Within r2SCAN+rVV10, tetragonal Cd₄Te₂SeS (I4̄) is found to have a volume of the unit cell of 488.3 Å³, a number of formula units Z of 2 and a volume per atom of 30.52 Å³.
Within DFT (r2SCAN), orthorhombic In₂S₂Se (Imm2) is found to have a unit-cell volume (10 atoms) of 277.6 Å³.
Within revPBE, cubic LiCrF₃ (P2₁3) is found to have a unit-cell volume of 242.9 Å³ and a number of atoms in the cell of 20.
Within hybrid DFT (HSE06), monoclinic Be₂HgZnS₄ (Cm) is found to have a cell volume V (16 atoms) of 293.4 Å³ and a volume per atom of 18.34 Å³.
Within DFT (r2SCAN), triclinic Li₄BiFeTe₂O₁₂ (P1) is found to have a conventional cell volume (20 atoms) of 207.8 Å³ and a volume per atom of 10.39 Å³.
Within SevenNet-0 (machine-learned potential), KLaTi2O6 (I-42m) is found to have a volume of the unit cell of 243.3 Å³, a number of formula units Z of 2 and a volume per atom of 12.17 Å³.
monoclinic Sb₄SeSTe₄ (Pm) was studied in rev-vdW-DF2, where its cell volume equals 307.7 Å³, its number of formula units Z equals 1 and its volume per atom equals 30.77 Å³.
tetragonal MgCd₄Se₅ (I4̄) was studied in r2SCAN+rVV10, where its conventional cell volume equals 557.6 Å³ and its number of formula units Z equals 2.
La2ZnIn (P4/mmm) was studied in DFT-PBEsol, where its cell volume V (Z = 1) equals 108.9 Å³.
Within DFT (r2SCAN), CuAgIn4 (I4/mcm) is found to have a volume of the conventional unit cell of 508.3 Å³ and a number of formula units Z of 4.
Within r2SCAN+rVV10, orthorhombic RbK₅S₃ (Imm2) is found to have a cell volume V of 612.4 Å³ and a number of formula units Z of 2.
rhombohedral ZnAu₂PbSn₂ (R3m) was studied in MACE-MPA-0 (machine-learned potential), where its unit cell volume (hexagonal axes, 18 atoms) equals 453.1 Å³ and its volume per atom equals 25.17 Å³.
hexagonal NaAuTe (P6₃/mmc) was studied in PBE+D3(BJ), where its cell volume (Z = 2) equals 150.8 Å³.
hexagonal SrZn₂Ga₃ (P6/mmm) was studied in vdW-DF3-opt1, where its cell volume equals 115.8 Å³ and its number of atoms in the cell equals 6.
tetragonal HfCrN (P4/nmm) was studied in DFT (r2SCAN), where its unit cell volume equals 70.92 Å³ and its number of atoms in the cell equals 6.
LiBiO2 (C2/c) was studied in DFT (r2SCAN), where its conventional cell volume (16 atoms) equals 244.2 Å³.
cubic HfTiBr₆ (Fm3̄m) was studied in SevenNet-l3i5 (machine-learned potential) (remark: not the ground state), where its volume of the unit cell equals 1160 Å³ and its number of formula units Z equals 4.
Within r2SCAN+D4, triclinic Li₃Cu(C₆H₄O₃N)₄·4H₂O (P1) is found to have a volume of the unit cell (72 atoms) of 673.9 Å³.
orthorhombic Ba₆Au₃SbAs₂ (Immm) was studied in PBE0-1/3, where its unit-cell volume (Z = 2) equals 790.2 Å³ and its volume per atom equals 32.92 Å³.
Within PET-MAD-S 1.6 (machine-learned potential), monoclinic Ta₃VB₄ (Cm) is found to have a cell volume (Z = 2) of 171.8 Å³ and a volume per atom of 10.74 Å³.
Within hybrid DFT (HSE06), triclinic Y₁₂Nb₃MoO₂₇N (P1) is found to have a unit cell volume of 583.0 Å³ and a number of atoms in the cell of 44.
Within DFT (r2SCAN), orthorhombic Ca₅PtAu₂ (Pbam) is found to have a cell volume (Z = 2) of 437.8 Å³.
trigonal Hf₂Si₄CGe₅ (P3m1) was studied in PET-OMat-S (machine-learned potential), where its volume of the conventional unit cell equals 225.8 Å³ and its number of atoms in the cell equals 12.
tetragonal K₃NbO₄ (I4̄2m) was studied in hybrid DFT (HSE06), where its conventional cell volume equals 349.3 Å³, its number of atoms in the cell equals 16 and its volume per atom equals 21.83 Å³.